intermetallic Y3NiPt2Sn3 [P-62m, No. 189] / r²SCAN / E above hull: 0.0 meV per atom / cohesive energy: 5.29 eV/atom / Fermi-level density of states: 0.28 per eV per atom / bare linear specific-heat coefficient γ_b: 6.03 mJ/(mol K²) / crystallographic density D_x: 9.43 g/cm³ / ΔE_f with SOC: -1.034 eV/atom
calcium nickel rhodium germanide Ca2NiRhGe4 [Amm2, No. 38] / r²SCAN / E above hull: 67 meV per atom / cohesive energy: 4.32 eV/atom / Fermi-level density of states: 0.37 per eV per atom / bare linear specific-heat coefficient γ_b: 7.04 mJ/(mol K²) / crystallographic density D_x: 5.99 g/cm³
hafnium disulfide (HfS2) [Fd-3m, No. 227] / PET-OMAD-S (machine-learned potential) / mean linear expansion coefficient α at 300 K: 6.862 ppm/°C / average Grüneisen parameter at 300 K: 0.540 / heat capacity C_p at 300 K: 68.40 J/(mol K) / 298.15 K entropy: 92.28 J/(mol K)
magnesium selenide (MgSe) [R3m, No. 160] / PET-OMAD-S (machine-learned potential) / frequency of the lowest Γ-point optical mode (negative values denote imaginary frequencies): 36.73 cm^-1 / mean linear expansion coefficient α at 300 K: 3.280 ppm/°C / average Grüneisen parameter at 300 K: 0.306 / heat capacity C_p at 300 K: 46.24 J/(mol K) / 298.15 K entropy: 68.34 J/(mol K) [observed: MgSe (rock salt, Fm-3m): heat capacity = 47.98 J/(mol K) (298 K), standard entropy = 62.76 J/(mol K) (298 K)]
amorphous Ti51Te49 oxide / r2SCAN+rVV10 (remark: a learned potential made the glass) / S_vib at T = 300 K: 2.48 k_B per atom / zero-point vibrational energy: 68.4 meV per atom
nickel cobalt sulfide NiCo5S8 [F-43m, No. 216] / r²SCAN / phonon contribution to the entropy (T = 50 K): 13 J/(mol K) / phonon contribution to the entropy (T = 100 K): 66 J/(mol K) / phonon contribution to the entropy (T = 200 K): 202 J/(mol K) / phonon contribution to the entropy (T = 298 K): 315 J/(mol K) / phonon contribution to the entropy (T = 600 K): 540 J/(mol K) / phonon contribution to the entropy (T = 1000 K): 714 J/(mol K)
Rb7N12Cl [R-3] / r²SCAN / cohesive energy: 3.56 eV/atom / Fermi-level density of states: 0.32 per eV per atom / bare linear specific-heat coefficient γ_b: 15.2 mJ/(mol K²) / crystallographic density D_x: 3.23 g/cm³
zircon-type BTaO4 / r²SCAN / 298.15 K entropy: 68.88 J/(mol K)